First-principles data

Task: estimate the PBE0 result for a complex of a silicon atom occupying a hafnium lattice site and a nitrogen atom occupying an oxygen lattice site in hafnium dioxide (HfO<sub>2</sub>) (Pca2<sub>1</sub>) (remark: some electrons of N_O–Si_Hf(-2) may be the host's own; some electrons of N_O–Si_Hf(-3) may be the host's own).
Answer: (2-/3-) level relative to the valence band maximum 5.82 eV